r2SCAN predicts that TaNb12Bi3 intermetallic (Pmmm) has an energy above hull of 0.0 meV/atom, a cohesive energy of 5.80 eV/atom, a states at Fermi level of 0.55 per eV per atom, an unenhanced Sommerfeld coefficient of 20.6 mJ/(mol K²), a density of 10.49 g/cm³ and a formation energy with spin-orbit coupling of -0.023 eV/atom.

PET-MAD, harmonic, on a structure that the potential relaxed and DFT didn't predicts that MgTa2O5 (magnesium tantalum oxide) (Cmc2_1) has a ratio of the lowest phonon gap's upper edge to its lower (1 if there is no gap) by a learned potential of 1.1, a zero-point energy by a learned potential of 69.6 meV per atom and a vibrational entropy at 298 K by a learned potential of 142.4 J/(mol K).

r2SCAN gives Fe-alloyed CuGa2 (Fe site fraction 1/7 on the Cu sublattice) a volume change on forming from the elements of -8.82 %, a heat of formation of -0.0771 eV/atom and an energy above competing phases of 0.0077 eV/atom.

r2SCAN gives Sc4PdAl (F-43m) an energy above hull of 8 meV/atom, a cohesive energy of 4.48 eV/atom, a states at Fermi level of 0.84 per eV per atom, an unenhanced Sommerfeld coefficient of 11.88 mJ/(mol K²) and a density of 4.08 g/cm³.

r2SCAN predicts that Pd3TlH (Pm-3m) has an isochoric heat capacity (50 K) of 47.5 J/(mol K), an isochoric heat capacity (100 K) of 82.0 J/(mol K), an isochoric heat capacity (200 K) of 106.5 J/(mol K), an isochoric heat capacity (298 K) of 115.0 J/(mol K), an isochoric heat capacity (600 K) of 122.0 J/(mol K) and an isochoric heat capacity (1000 K) of 123.5 J/(mol K).

r2SCAN gives TiGeSi (C2/c) a heat capacity at constant pressure at 300 K of 69.3 J/(mol K), a specific heat at 300 K of 0.466 J/(g K) and an electrons part of heat capacity of 0.6 J/(mol K).

PBEsol+DMFT gives Zr5CrN6 (zirconium chromium nitride) (C2/m) (using the Ti5CrN6 cell parameters) an electronic heat capacity coefficient γ of 23.72 mJ/(mol K²).

PBEsol+DMFT gives YRh2Si2 (yttrium rhodium silicide) (I4/mmm) an electronic heat capacity coefficient γ of 5.865 mJ/(mol K²).

r2SCAN predicts that MgZr2Cu6 intermetallic (P6/mmm) has an energy above hull of 109 meV/atom, a cohesive energy of 4.12 eV/atom, a states at Fermi level of 0.55 per eV per atom, an unenhanced Sommerfeld coefficient of 11.61 mJ/(mol K²) and a density of 7.29 g/cm³.

r2SCAN gives LaAuAsF (P4/nmm) an energy above hull of 45 meV/atom, a cohesive energy of 4.85 eV/atom, a states at Fermi level of 0.007 per eV per atom, an unenhanced Sommerfeld coefficient of 0.064 mJ/(mol K²), a density of 9.40 g/cm³ and a formation energy with spin-orbit coupling of -2.078 eV/atom.

r2SCAN gives MgIr2 intermetallic (C2/m) an energy above hull of 96 meV/atom, a cohesive energy of 5.56 eV/atom, a states at Fermi level of 0.82 per eV per atom, an unenhanced Sommerfeld coefficient of 5.82 mJ/(mol K²), a density of 15.25 g/cm³ and a formation energy with spin-orbit coupling of -0.238 eV/atom.

r2SCAN predicts that YScO3 (Pnma) has an isochoric heat capacity (50 K) of 12.0 J/(mol K), an isochoric heat capacity (100 K) of 37.0 J/(mol K), an isochoric heat capacity (200 K) of 78.0 J/(mol K), an isochoric heat capacity (298 K) of 98.0 J/(mol K), an isochoric heat capacity (600 K) of 117.0 J/(mol K) and an isochoric heat capacity (1000 K) of 122.0 J/(mol K).

PBEsol gives GaAl5N5As (R3) a lowest optical phonon at the zone centre (negative if imaginary) of 137.2 cm⁻¹, a mean electronic relative permittivity of 6.117, a mean linear thermal expansion coefficient at 300 K of 3.885 10⁻⁶/K, a mean Grüneisen parameter at 300 K of 0.774, a heat capacity at constant pressure at 300 K of 211.1 J/(mol K) and an entropy at 298.15 K of 177.0 J/(mol K).

r2SCAN gives Sc5ZrRu4 intermetallic (P4/mmm) an energy above hull of 117 meV/atom, a cohesive energy of 5.57 eV/atom, a states at Fermi level of 0.68 per eV per atom, an unenhanced Sommerfeld coefficient of 16.1 mJ/(mol K²) and a density of 6.67 g/cm³.

r2SCAN gives Ca3Rh2Ge4 (calcium rhodium germanide) (C2/m) an energy above hull of 56 meV/atom, a cohesive energy of 4.39 eV/atom, a states at Fermi level of 0.51 per eV per atom, an unenhanced Sommerfeld coefficient of 10.80 mJ/(mol K²) and a density of 5.51 g/cm³.

r2SCAN+U predicts that Mn3Cr2Si3O12 garnet has a vibrational entropy (50 K) of 14 J/(mol K), a vibrational entropy (100 K) of 64 J/(mol K), a vibrational entropy (200 K) of 196 J/(mol K), a vibrational entropy (298 K) of 316 J/(mol K), a vibrational entropy (600 K) of 596 J/(mol K) and a vibrational entropy (1000 K) of 832 J/(mol K).